Calculated properties

Calculations on CuMg2AlSe4 in I-4 (carriers: holes) with full matrix elements in PBEsol, on HSE06's bands yield a mobility of holes computed using the full matrix elements of 29 cm² V⁻¹ s⁻¹.